Computed values

hexagonal InN(10-10)/columbite CaNb2O6(100) interface by r²SCAN+rVV10 -> W_sep 1.36 J m-2, minimum distance across the interface d_min 2.25 Å, interface dipole 3.10 eV
cubic PbS(100)/cubic BaZrO3(100) interface by r²SCAN+rVV10 -> W_sep 1.30 J m-2, minimum distance across the interface d_min 2.68 Å, interface dipole 0.292 eV
fcc Cu(110)/cubic ScNiBi(110) interface by r²SCAN+rVV10 (remark: this method failed a lab check: work of separation) -> W_sep 2.51 J m-2
P42/mnm TaO2(110) on P63/mmc NbSe2(0001) by r²SCAN+rVV10 -> W_sep 0.40 J m-2, minimum distance across the interface d_min 2.75 Å, contact potential difference V_CPD -1.64 eV
Fm-3m HfN(100) on I-42d CuBS2(101) by r²SCAN+rVV10 (remark: this method failed a lab check: work of separation) -> W_sep 1.52 J m-2
Ni(001)/Ti-ended Ti2SC(0001) (211 MAX structure) stack by r²SCAN+rVV10 -> W_sep 4.92 J m-2, adhesion energy W_ad (capped at twice the metal's surface energy) 4.92 J m-2, wetting angle 46.5 deg, film–substrate separation 2.09 Å
monoclinic ZrS3(001)/cubic In2O3(110) interface by r²SCAN+rVV10 -> W_sep 0.520 J m-2, minimum distance across the interface d_min 2.81 Å, interface dipole -0.770 eV
Imm2 Cu2SnTe3(010) on Ia-3 Dy2O3(110) by r²SCAN+rVV10 (remark: this method failed a lab check: work of separation) -> W_sep 0.54 J m-2
I4/mmm TiH2(112) on F-43m SiGe(110) by r²SCAN+rVV10 (remark: this method failed a lab check: work of separation) -> W_sep 1.77 J m-2
orthorhombic P2O5(100)/cubic BeS(110) interface by r²SCAN+rVV10 -> W_sep 0.448 J m-2, minimum distance across the interface d_min 1.75 Å, interface dipole -1.43 eV
Fm-3m Ca(111) on Fm-3m ZrN(100) by r²SCAN+rVV10 -> W_sep 1.30 J m-2, minimum distance across the interface d_min 2.56 Å, contact potential difference V_CPD 1.06 eV
P63/mmc Pm(0001) on I4/mmm Pr2O2Te(101) by r²SCAN+rVV10 (remark: this method failed a lab check: work of separation) -> W_sep 1.52 J m-2
Ag(111)/Ti-ended Ti5Si3(10−11) (Mn5Si3 structure) stack by r²SCAN+rVV10 -> W_sep 2.34 J m-2, adhesion energy W_ad (capped at twice the metal's surface energy) 2.34 J m-2, wetting angle 27 deg, film–substrate separation 1.86 Å
fcc Cu(111)/tetragonal CuGaS2(101) interface by r²SCAN+rVV10 (remark: this method failed a lab check: work of separation) -> W_sep 1.32 J m-2
Fm-3m ThP(100) on P63/mcm Ti5Si3(10-10) by r²SCAN+rVV10 -> W_sep 2.94 J m-2, minimum distance across the interface d_min 2.43 Å, contact potential difference V_CPD -0.766 eV
Pd(111) on Mo5Si3(101) (W5Si3 structure) by r²SCAN+rVV10 (remark: this method failed its lab check) -> W_sep 4.55 J m-2, adhesion energy W_ad (capped at twice the metal's surface energy) 3.78 J m-2, wetting angle 0 deg